crystal; space group; system; functional; result
hexagonal TaVGeC; P-6m2, hexagonal; -; r2SCAN; "lightness in the CIE L*a*b* color space 76; a* value 0.00; b* (CIELAB color) -1; C* 1"
tetragonal Ba2NiPd3Sn4; P-4m2, tetragonal; -; r2SCAN; "hyperbolic bandwidth 0.00 eV; average interband contribution to Im(ε) in the 800–2500 nm range 35"
PbAt2; -; free-standing 2D crystal; SCAN+rVV10; theoretical E_gap 2.23 eV
trigonal SrNi2O6; P-31m, trigonal; -; PBEsol; "stiffness matrix element C44 43.18 GPa; largest atomic spin magnetic moment 0.304 μB; Poisson's ratio (Hill) 0.344; isotropic aggregate V_P 5.909 km s⁻¹; polycrystalline shear wave velocity 2.885 km s⁻¹; θ_D from elastic constants 420.3 K"
rhodium(100)/copper(II) sulfide (0001); -; -; r2SCAN+rVV10; "interface separation energy 2.97 J/m²; d_min (film–substrate) 2.25 Å; contact potential difference Φ(Rh) − Φ(CuS) 1.39 eV"
monoclinic ordered K1.5Na0.5ThO3; C2/c, monoclinic; -; r2SCAN; maximum polar LO phonon wavenumber 558 cm-1
Cu2MgSiS4; Pmn21; Cu migration by the vacancy mechanism, charge: 1, path: the easiest; HSE06 on a learned potential's paths; migration energy barrier 0.82 eV
HgZn2S3; Fdd2; interstitial S, in the growth that favours it most; r2SCAN with HSE06 band edges; defect formation energy E^f for a mid-gap Fermi level 1.71 eV
AlNb4Te8; R3m; -; r2SCAN+rVV10; "convex hull distance ΔE_hull 8 meV atom⁻¹; atomisation energy per atom 4.47 eV per atom; crystallographic density D_x 6.69 g/cm³; ΔE_f with SOC -0.551 eV per atom"
hexagonal Y3RhIn5; P-62m, hexagonal; -; r2SCAN; density of states at the Fermi energy 0.32 per eV per atom
ilmenite-type calcium stannate (01-12)/Ba4Ta2O9(0001) heterointerface; -; -; r2SCAN+rVV10 with HSE06 band edges; "valence band offset ΔE_v (positive if lower in Ba4Ta2O9) -0.66 eV; conduction band offset ΔE_c (positive if lower in Ba4Ta2O9) -1.46 eV"
rhombohedral BaMgSe2O6; R-3, rhombohedral; -; SevenNet-0+D3(BJ) (machine-learned potential); "stiffness matrix element C44 14.29 GPa; Poisson's ratio (Hill) 0.319; isotropic aggregate V_P 4.436 km s⁻¹; polycrystalline shear wave velocity 2.287 km s⁻¹; θ_D from elastic constants 307.8 K"